{"compound": "monoclinic Ba3Ag3Ga", "space_group": "C2/m", "method": "r2SCAN", "formation energy [eV atom⁻¹]": -0.29}